crystal	symmetry	case	functional	remark	result
Ba2HoTaO6	I4/m	holes	r²SCAN with spin–orbit coupling	-	absolute Seebeck coefficient S(T = 900 K) at doping level N = 1e+18 cm⁻³ 876 uV/K; absolute Seebeck coefficient S(T = 900 K) at doping level N = 1e+19 cm⁻³ 677 uV/K; absolute Seebeck coefficient S(T = 900 K) at doping level N = 1e+20 cm⁻³ 479 uV/K; absolute Seebeck coefficient S(T = 900 K) at doping level N = 1e+21 cm⁻³ 281 uV/K
HfGeSe	P4/nmm	mobile holes (h⁺)	r²SCAN with spin–orbit coupling	The undoped crystal's own electrons and holes change the coefficient by 10 μV/K or more up to 10²⁰ per cm³ at 300 K, up to 10²¹ at 600 K and up to 10²¹ at 900 K, and the second set's often at heavier doping and lower temperature too. Those values hang on the overlap, and on giving electrons and holes the same relaxation time. r2SCAN can close a real gap. HSE06 gives these bands no gap	absolute Seebeck coefficient S(T = 900 K) at doping level N = 1e+18 cm⁻³ 24 uV/K; absolute Seebeck coefficient S(T = 900 K) at doping level N = 1e+19 cm⁻³ 25 uV/K; absolute Seebeck coefficient S(T = 900 K) at doping level N = 1e+20 cm⁻³ 33 uV/K; absolute Seebeck coefficient S(T = 900 K) at doping level N = 1e+21 cm⁻³ 65 uV/K
Zn(NO3)2	R-3	conduction electrons	HSE06 with spin–orbit coupling	The electrons are so heavy that they may hop rather than move in bands, which the calculation assumes	absolute Seebeck coefficient S(T = 900 K) at doping level N = 1e+18 cm⁻³ -866 uV/K; absolute Seebeck coefficient S(T = 900 K) at doping level N = 1e+19 cm⁻³ -668 uV/K; absolute Seebeck coefficient S(T = 900 K) at doping level N = 1e+20 cm⁻³ -470 uV/K; absolute Seebeck coefficient S(T = 900 K) at doping level N = 1e+21 cm⁻³ -273 uV/K
BaLaAuTe2S	Cmcm	conduction electrons	r²SCAN with spin–orbit coupling	The undoped crystal's own electrons and holes change the coefficient by 10 μV/K or more up to 10¹⁸ per cm³ at 900 K, and the second set's often at heavier doping and lower temperature too. Those values hang on the gap, and on giving electrons and holes the same relaxation time. r2SCAN usually makes a gap too narrow	absolute Seebeck coefficient S(T = 900 K) at doping level N = 1e+18 cm⁻³ -602 uV/K; absolute Seebeck coefficient S(T = 900 K) at doping level N = 1e+19 cm⁻³ -425 uV/K; absolute Seebeck coefficient S(T = 900 K) at doping level N = 1e+20 cm⁻³ -238 uV/K; absolute Seebeck coefficient S(T = 900 K) at doping level N = 1e+21 cm⁻³ -88 uV/K
Mg2Al2Se5	P-3m1	electrons	r²SCAN with spin–orbit coupling	-	absolute Seebeck coefficient S(T = 900 K) at doping level N = 1e+18 cm⁻³ -621 uV/K; absolute Seebeck coefficient S(T = 900 K) at doping level N = 1e+19 cm⁻³ -429 uV/K; absolute Seebeck coefficient S(T = 900 K) at doping level N = 1e+20 cm⁻³ -265 uV/K; absolute Seebeck coefficient S(T = 900 K) at doping level N = 1e+21 cm⁻³ -120 uV/K
WAl5	P6322	conduction electrons	HSE06 with spin–orbit coupling	-	absolute Seebeck coefficient S(T = 900 K) at doping level N = 1e+20 cm⁻³ -2 uV/K; absolute Seebeck coefficient S(T = 900 K) at doping level N = 1e+21 cm⁻³ -3 uV/K
RbKS	Pnma	conduction electrons	HSE06 with spin–orbit coupling	-	absolute Seebeck coefficient S(T = 900 K) at doping level N = 1e+18 cm⁻³ -489 uV/K; absolute Seebeck coefficient S(T = 900 K) at doping level N = 1e+19 cm⁻³ -294 uV/K; absolute Seebeck coefficient S(T = 900 K) at doping level N = 1e+20 cm⁻³ -122 uV/K
1T-HfTe2	P-3m1	mobile holes (h⁺)	r²SCAN with spin–orbit coupling	The undoped crystal's own electrons and holes change the coefficient by 10 μV/K or more up to 10²⁰ per cm³ at 300 K, up to 10²⁰ at 600 K and up to 10²¹ at 900 K, and the second set's often at heavier doping and lower temperature too. Those values, of which some even have their sign reversed, hang on the overlap, and on giving electrons and holes the same relaxation time. r2SCAN can close a real gap. HSE06 gives these bands no gap	absolute Seebeck coefficient S(T = 900 K) at doping level N = 1e+18 cm⁻³ -43 uV/K; absolute Seebeck coefficient S(T = 900 K) at doping level N = 1e+19 cm⁻³ -42 uV/K; absolute Seebeck coefficient S(T = 900 K) at doping level N = 1e+20 cm⁻³ -36 uV/K; absolute Seebeck coefficient S(T = 900 K) at doping level N = 1e+21 cm⁻³ 30 uV/K